hexagonal W<sub>6</sub>ZnSiSe<sub>6</sub> (P-6) by PET-OMAD-S (machine-learned potential) → cell volume (Z = 1) 257.3 Å³
triclinic Er<sub>2</sub>Zn(SO<sub>4</sub>)<sub>2</sub>(TeO<sub>3</sub>)<sub>2</sub> (P-1) by r2SCAN meta-GGA → unit cell volume (Z = 1) 280.3 Å³
Cd4Zn2Te5S (P1) by DFT-LDA → volume of the conventional unit cell 353.9 Å³, number of formula units Z 1, volume per atom 29.49 Å³
trigonal Pb<sub>4</sub>I<sub>7</sub>Br (P3m1) by r2SCAN+rVV10 → volume of the unit cell 496.8 Å³, number of formula units Z 1
alpha-Ti (P6<sub>3</sub>/mmc) by MS2 → cell volume V (2 atoms) 34.38 Å³
rhombohedral BaSb<sub>3</sub>O<sub>6</sub> (R-3) by r2SCAN meta-GGA → unit cell volume (hexagonal axes, Z = 6) 1032 Å³
tetragonal MgGeTeO<sub>6</sub> (P4<sub>2</sub>nm) by r2SCAN meta-GGA → volume of the conventional unit cell 185.0 Å³, number of formula units Z 2, volume per atom 10.28 Å³
orthorhombic Sr<sub>3</sub>PbO<sub>4</sub> (Fmm2) by r2SCAN meta-GGA → unit cell volume (32 atoms) 558.4 Å³, volume per atom 17.45 Å³